First-principles data

Calculations on SnRbAs (No. 160) with PET-MAD-S 1.6 (machine-learned potential) yield a volume of the unit cell (hexagonal axes, Z = 3) of 302.2 Å³ and a volume per atom of 33.58 Å³.
With DFT (PBEsol), we obtain for GaTiBr<sub>6</sub> (No. 148) a volume of the unit cell (hexagonal axes, 24 atoms) of 622.8 Å³.